At the OFR2 level, hexagonal B4ScTa in No. 191 shows a unit cell volume of 56.60 Å³, a number of formula units Z of 1 and a volume per atom of 9.433 Å³.
At the HSE06 level, tetragonal Al4NiRh3 in No. 123 shows a unit cell volume (8 atoms) of 102.1 Å³.
According to r²SCAN+rVV10, tetragonal BaLiTe2 in No. 129 has a unit cell volume of 250.8 Å³ and a number of formula units Z of 2.
According to r²SCAN+rVV10, tetragonal BCsH4 in No. 137 has a unit cell volume of 190.2 Å³ and a number of atoms in the cell of 12.